CoNi2, (0001) film, about 12 Å thick ({111} on the underlying cubic axes), with Cu for the outermost Ni
functional: PBEsol+DMFT
electronic specific heat coefficient: 52.77 mJ/(mol K²)

Cr2Ni9Rh (#123)
functional: DFT (r2SCAN)
formation energy relative to the convex hull: 64 meV per atom
cohesive energy Ec: 4.49 eV per atom
DOS(EF): 1.08 per eV per atom
bare electronic specific heat coefficient γ: 30.5 mJ/(mol K²)
ρ: 9.01 g/cm^3

TiCr2AlC2 (#194)
functional: PBEsol+DMFT
electronic specific heat coefficient: 17.100 mJ/(mol K²)

AlB2-type MnB2 (#191)
functional: DFT (r2SCAN)
CV,m at 50 K: 3.3 J/(mol K)
CV,m at 100 K: 14.7 J/(mol K)
CV,m at 200 K: 34.2 J/(mol K)
CV,m at 298 K: 47.7 J/(mol K)
CV,m at 600 K: 65.4 J/(mol K)
CV,m at 1000 K: 71.1 J/(mol K)
measured: heat capacity 53.6 J/(mol K) (hexagonal, 298.15 K)

Mo2Ni3Si (#194)
functional: DFT (r2SCAN)
formation energy relative to the convex hull: 7 meV per atom
cohesive energy Ec: 5.33 eV per atom
DOS(EF): 0.72 per eV per atom
bare electronic specific heat coefficient γ: 10.20 mJ/(mol K²)
ρ: 9.11 g/cm^3

La2In2Sn (C2/m)
functional: DFT (r2SCAN)
formation energy relative to the convex hull: 77 meV per atom
cohesive energy Ec: 3.88 eV per atom
DOS(EF): 0.17 per eV per atom
bare electronic specific heat coefficient γ: 1.95 mJ/(mol K²)
ρ: 6.74 g/cm^3
ΔEf with SOC: -0.704 eV per atom

Li2FeRh3O8 (#166)
functional: r2SCAN+U
formation energy relative to the convex hull: 32 meV per atom
DOS(EF): 0.46 per eV per atom
bare electronic specific heat coefficient γ: 15.3 mJ/(mol K²)
ρ: 5.54 g/cm^3

MnRhCu14 (#38)
functional: DFT (r2SCAN)
formation energy relative to the convex hull: 40 meV per atom
cohesive energy Ec: 3.96 eV per atom
DOS(EF): 0.33 per eV per atom
bare electronic specific heat coefficient γ: 12.5 mJ/(mol K²)
ρ: 9.18 g/cm^3

SrCa2LaCo (P4/mmm)
functional: DFT (r2SCAN)
formation energy relative to the convex hull: 119 meV per atom
cohesive energy Ec: 2.84 eV per atom
DOS(EF): 0.56 per eV per atom
bare electronic specific heat coefficient γ: 6.65 mJ/(mol K²)
ρ: 3.31 g/cm^3

SrPdAs (I41md)
functional: DFT (r2SCAN)
formation energy relative to the convex hull: 0.0 meV per atom
cohesive energy Ec: 4.00 eV per atom
DOS(EF): 0.39 per eV per atom
bare electronic specific heat coefficient γ: 2.76 mJ/(mol K²)
ρ: 6.36 g/cm^3

Ti3AlN (#221)
functional: PBEsol+DMFT at 600 K with a fixed double counting
DMFT magnetic-ion character of the band-edge states (lesser of the two edge values, 0 if there is no gap or a broad band defines it): 0.00 %
electronic heat capacity coefficient by DMFT: 11.85 mJ/(mol K²)

NiPdPtGa (#47)
functional: DFT (r2SCAN)
formation energy relative to the convex hull: 59 meV per atom
cohesive energy Ec: 4.74 eV per atom
DOS(EF): 0.56 per eV per atom
bare electronic specific heat coefficient γ: 5.28 mJ/(mol K²)
ρ: 13.08 g/cm^3
ΔEf with SOC: -0.410 eV per atom

NiSbTe3 (C2/m)
functional: r2SCAN+rVV10
formation energy relative to the convex hull: 100 meV per atom
cohesive energy Ec: 3.14 eV per atom
DOS(EF): 0.51 per eV per atom
bare electronic specific heat coefficient γ: 6.00 mJ/(mol K²)
ρ: 7.00 g/cm^3
ΔEf with SOC: -0.098 eV per atom

melt-quenched amorphous TiO2–Ta2O5–Nb2O5–TeO2 (57.1 mol% TiO2, 14.9 mol% Ta2O5, 4.2 mol% Nb2O5, 23.8 mol% TeO2)
functional: r2SCAN+rVV10
remark: a learned potential made the glass
vibrational entropy at 300 K: 2.35 k_B per atom
zero-point energy per atom: 71.3 meV per atom

Pd2Sn (#62)
functional: DFT (r2SCAN)
CV,m at 50 K: 33.0 J/(mol K)
CV,m at 100 K: 57.6 J/(mol K)
CV,m at 200 K: 69.6 J/(mol K)
CV,m at 298 K: 72.6 J/(mol K)
CV,m at 600 K: 74.1 J/(mol K)
CV,m at 1000 K: 74.7 J/(mol K)

Tl2BiW3O12 (R-3m)
functional: DFT (r2SCAN)
formation energy relative to the convex hull: 92 meV per atom
cohesive energy Ec: 5.45 eV per atom
DOS(EF): 0.16 per eV per atom
bare electronic specific heat coefficient γ: 6.7 mJ/(mol K²)
ρ: 7.79 g/cm^3
ΔEf with SOC: -1.807 eV per atom

MoAl4 (I4/m)
functional: PBEsol+DMFT
electronic specific heat coefficient: 8.030 mJ/(mol K²)

Pd8GeBi2 (C2/m)
functional: DFT (r2SCAN)
formation energy relative to the convex hull: 40 meV per atom
cohesive energy Ec: 4.03 eV per atom
DOS(EF): 0.35 per eV per atom
bare electronic specific heat coefficient γ: 9.1 mJ/(mol K²)
ρ: 11.9 g/cm^3
ΔEf with SOC: -0.245 eV per atom

VSn2S6 (#148), in the unit cell of ZrSn2S6
functional: PBEsol+DMFT
electronic specific heat coefficient: 13.590 mJ/(mol K²)

PdRh2Al3 (#164)
functional: PBEsol+DMFT
electronic specific heat coefficient: 8.454 mJ/(mol K²)

TiTa7 (P4/mmm)
functional: PBEsol+DMFT
electronic specific heat coefficient: 31.064 mJ/(mol K²)

KZr2Se6 (#71)
functional: r2SCAN+rVV10
formation energy relative to the convex hull: 0.0 meV per atom
cohesive energy Ec: 4.60 eV per atom
DOS(EF): 0.07 per eV per atom
bare electronic specific heat coefficient γ: 1.53 mJ/(mol K²)
ρ: 5.18 g/cm^3

La2ScPt7P3 (#119)
functional: DFT (r2SCAN)
formation energy relative to the convex hull: 0.0 meV per atom
cohesive energy Ec: 6.01 eV per atom
DOS(EF): 0.34 per eV per atom
bare electronic specific heat coefficient γ: 10.3 mJ/(mol K²)
ρ: 12.71 g/cm^3
ΔEf with SOC: -1.230 eV per atom

Heusler TaCo2Al
functional: PBEsol+DMFT
electronic specific heat coefficient: 20.160 mJ/(mol K²)

FeOF (#62)
functional: r2SCAN+U
CV,m at 50 K: 6.3 J/(mol K)
CV,m at 100 K: 23.1 J/(mol K)
CV,m at 200 K: 47.4 J/(mol K)
CV,m at 298 K: 59.1 J/(mol K)
CV,m at 600 K: 70.2 J/(mol K)
CV,m at 1000 K: 72.9 J/(mol K)

Y6Sb2Te3Se (#12)
functional: r2SCAN+rVV10
formation energy relative to the convex hull: 23 meV per atom
cohesive energy Ec: 5.10 eV per atom
DOS(EF): 0.37 per eV per atom
bare electronic specific heat coefficient γ: 10.6 mJ/(mol K²)
ρ: 6.05 g/cm^3
ΔEf with SOC: -1.608 eV per atom

Y3ScAl8 (P3m1)
functional: DFT (r2SCAN)
formation energy relative to the convex hull: 20 meV per atom
cohesive energy Ec: 4.31 eV per atom
DOS(EF): 0.57 per eV per atom
bare electronic specific heat coefficient γ: 16.1 mJ/(mol K²)
ρ: 3.71 g/cm^3

wolframite InTaO4 (P2/c)
functional: DFT (r2SCAN)
lowest Γ-point phonon frequency excluding acoustic modes (imaginary reported as negative): 108.8 cm^-1
isotropically averaged linear thermal expansion coefficient (TEC) at 300 K: 3.849 ppm/°C
Grüneisen γ(300 K): 0.850
Cp at 300 K: 113.52 J/(mol K)
entropy (298.15 K): 114.54 J/(mol K)

Ti2Pt8Si (Immm)
functional: DFT (r2SCAN)
formation energy relative to the convex hull: 97 meV per atom
cohesive energy Ec: 6.22 eV per atom
DOS(EF): 0.23 per eV per atom
bare electronic specific heat coefficient γ: 6.1 mJ/(mol K²)
ρ: 16.66 g/cm^3
ΔEf with SOC: -0.779 eV per atom

ZrCl3 (#12)
functional: r2SCAN+rVV10
S_vib(50 K): 16.4 J/(mol K)
S_vib(100 K): 45.6 J/(mol K)
S_vib(200 K): 95.6 J/(mol K)
S_vib(298 K): 131.2 J/(mol K)
S_vib(600 K): 198.0 J/(mol K)
S_vib(1000 K): 248.0 J/(mol K)
measured: ZrCl3 (trigonal, P-3m1): standard entropy 145.6 J/(mol K) (298 K)

HfVPd14 (#123)
functional: DFT (r2SCAN)
formation energy relative to the convex hull: 29 meV per atom
cohesive energy Ec: 4.59 eV per atom
DOS(EF): 0.97 per eV per atom
bare electronic specific heat coefficient γ: 36.5 mJ/(mol K²)
ρ: 11.84 g/cm^3
ΔEf with SOC: -0.313 eV per atom

Ca3Ga2GeSi (#44)
functional: DFT (r2SCAN)
formation energy relative to the convex hull: 0.0 meV per atom
cohesive energy Ec: 3.58 eV per atom
DOS(EF): 0.24 per eV per atom
bare electronic specific heat coefficient γ: 3.92 mJ/(mol K²)
ρ: 3.60 g/cm^3